Computed values

Cu₅Y₄Zr (P4/mmm) by r2SCAN => mean Y Bader volume 16.7 Å3, mean Zr Bader volume 16.1 Å3, mean Cu Bader volume 23.5 Å3
HfO₃Sn (R3̄), temperature: 600 K by r2SCAN+rVV10 => median MFP of heat-carrying phonons 63 nm, median speed of heat-carrying phonons 2.8 km s⁻¹, thermal-conductivity-weighted median phonon lifetime 28 ps
La₂S₂Te (R3m) by rev-vdW-DF2 => mass per unit volume 4.946 g cm⁻³, avg. NN distance rNN 2.944 Å, length of lattice vector a 4.417 Å, mean distance between the lanthanum site and the 6 closest atoms 3.014 Å
hexagonal Li3P (P63/mmc), (10-11) surface, ending in Li over 2 Li by r2SCAN => directionally averaged tensile surface stress 0.3 N/m
Al₁₉Mn₇ (P3̄m1), (0001) face by r2SCAN => E_surf 1.41 J/m2
Cd₂LaNi (Cmcm), +1.5% axial strain in the [010] direction by r2SCAN-L => electronic DOS in a window of about ±0.2 eV centered on the Fermi energy 0.490 states/eV per atom
Al in place of Si at the interface of NiSi(101) on Si(111), 1.95×10¹⁴ per cm² by HSE06 (remark: an idealized interface; the same calculation in r2SCAN failed its lab check) => Schottky barrier height for electrons 0.55 eV, Schottky barrier height to p-type material, φBp 0.61 eV
Lu2Co3Si5 (C2/c) by r2SCAN => Lu 5d PDOS per atom integrated over occupied states 2.5, occupied Lu 5d band center relative to the Fermi level -3.52 eV, Lu 4f PDOS per atom integrated over occupied states 14, occupied Lu 4f band center relative to the Fermi level -4.72 eV, Co 3d PDOS per atom integrated over occupied states 8.0, occupied Co 3d band center relative to the Fermi level -2.19 eV